{"compound": "Zr2Pt2InSb", "space_group": "I-42d", "method": "hybrid DFT (HSE06)", "high-frequency dielectric constant": 15.3, "refractive index n": 3.91, "birefringence Δn": 0.003, "below-bandgap Fresnel reflectance": 0.351, "electronic polarisability [Å³ per formula unit]": 25.6}
{"compound": "tetragonal SrRuP", "space_group": "P4/nmm", "method": "r2SCAN+rVV10", "mean atoms-in-molecules (AIM) basin volume for Sr [Å^3]": 30.9, "mean atoms-in-molecules (AIM) basin volume for Ru [Å^3]": 16.7, "mean atoms-in-molecules (AIM) basin volume for P [Å^3]": 24.1}
{"compound": "tetragonal BaZn₂GaGe", "space_group": "I4mm", "method": "DFT (r2SCAN)", "mean atoms-in-molecules (AIM) basin volume for Ba [Å^3]": 25.7, "mean atoms-in-molecules (AIM) basin volume for Zn [Å^3]": 18.0, "mean atoms-in-molecules (AIM) basin volume for Ga [Å^3]": 21.5, "mean atoms-in-molecules (AIM) basin volume for Ge [Å^3]": 25.3}
{"compound": "TiWSi4", "space_group": "F222", "method": "DFT (r2SCAN)", "density [g cm⁻³]": 6.97, "ΔE vs. competing phases [meV/atom]": 36, "cohesion energy [eV/atom]": 5.61, "electronic DOS g(E_F) [per eV per atom]": 0.26}